Computed values

At the r2SCAN+rVV10 level, a film of Ag(100) on BaGeO3(001) (remark: this method failed a lab check: work of separation) shows a work of separation W_sep of 0.63 J m-2.

According to HISS, Zr substituting for Ti in TiSn2S2Se4 [P-3m1] (1 in 4) has a calculated largest gap near EF of 0.917 eV and a calculated electronic gap between occupied and empty levels of 0.917 eV.

At the DFT-r2SCAN level, Ca1 Ge1 Sr1 [Pnma] (remark: without LO-TO splitting) shows a top zone-centre optical mode of 203 cm^-1.

According to DFT-HSE06, ordered Cd0.5Hg0.5S [I-42d] has a ΔHf of -0.52 eV atom⁻¹.

At the DFT-r2SCAN level, C4 Sc5 Ti1 [C2/m] shows a single-crystal elastic constant C46 of -3.6 GPa.

According to r2SCAN and HSE06, Au1 Ca1 F4 [I4/mcm] has a clamped-ion dielectric permittivity ε(∞) of 2.65, an ionic part of the relative permittivity of 3.95, an optical index n of 1.63, a birefringence of 0.086, a sub-gap reflectivity R of 0.057 and an optical polarizability of 7.16 Å³ per formula unit.

According to DFT-r2SCAN, Au1 Cu2 Pt1 Zn4 [Pmm2] has a zinc 3d occupation number per atom of 10 and a centroid of the occupied Zn 3d PDOS (EF = 0) of -7.78 eV.

According to DFT-r2SCAN, Ge8 Pt1 Y4 [Pmm2] has a DOS at EF with SOC of 0.33 per eV per atom.

At the DFT-r2SCAN level, LaPdAgSn2 [P4/nmm] shows a silver 4d occupation number per atom of 9.8, a centroid of the occupied Ag 4d PDOS (EF = 0) of -5.06 eV, a tin 5s occupation number per atom of 1.4, a centroid of the occupied Sn 5s PDOS (EF = 0) of -7.63 eV, a tin 5p occupation number per atom of 2.9 and a centroid of the occupied Sn 5p PDOS (EF = 0) of -2.74 eV.

According to DFT-r2SCAN, Eu1 Lu1 Pd2 [P4/mmm] has a density of states at the Fermi level of 0.56 per eV per atom.

According to r2SCAN+rVV10 with HSE06 band edges, an interstitial gold atom (Au_i) in zinc-blende indium(III) phosphide (at the allowed chemical potentials that minimize its formation energy) has a defect formation energy at the valence band maximum (q = +1) of 1.06 eV and a defect formation energy at the valence band maximum (q = 0) of 2.47 eV.

At the r2SCAN+D3(BJ)-ATM level, F4 H2 K1 Rb1 [I422] (P = 4 GPa) shows a lowest zone-centre optic mode frequency (negative when imaginary) of 62.13 cm^-1, an average high-frequency dielectric constant of 1.988, a polarization-averaged long-wavelength refractive index of 1.410 and a birefringence n∥ − n⊥ relative to the optic axis of -0.017.

At the DFT-HSE06 level, Fe on Si's site in amorphous La2Si2O7 (mean over sites) (remark: this method missed its lab check; a learned potential made the glass) shows an ε_vert(+1→0) − E_VBM of 2.92 eV, a vertical (Franck–Condon) +1 → 0 transition level below the CBM of 3.01 eV, an ε_vert(0→-1) − E_VBM of 3.21 eV, a vertical (Franck–Condon) 0 → -1 transition level below the CBM of 2.62 eV, an ε_vert(-1→0) − E_VBM of 0.29 eV and a vertical (Franck–Condon) -1 → 0 transition level below the CBM of 5.56 eV.

At the DFT-HSE06 level, Fr2V3O8 [P4bm] shows a maximum absolute site-projected moment within V spheres of 0.68 Bohr magnetons.

At the DFT-r2SCAN level, the (010) surface of Mn4GaAl [P-1] (ending in half a plane of Al over Mn) shows a tensile surface stress τ averaged over in-plane directions of 1.4 N/m.

At the PET-OMat-S+D3(BJ) (machine-learned potential) level, SrMg2H6 [P-31m] shows a ΔHf of -0.36 eV atom⁻¹.